Simulation summary

crystal  symmetry  method  DOS at the Fermi level [per eV per atom]
La₆Fe₁₃Sn  I4/mcm  r2SCAN  0.78
La₂RhIrAl₄  Amm2  r2SCAN  0.63